Computed values

Formula; Symmetry; Case; Method; Four-phonon contribution to the total scattering rate of heat-carrying phonons at 300 K (BTE, r2SCAN) [%]; Phonon mean free path at 50% cumulative lattice thermal conductivity at 300 K (BTE, r2SCAN) [nm]
RbMoF4; P21/c; temperature: 300; DFT-r2SCAN; 25.3; 3.4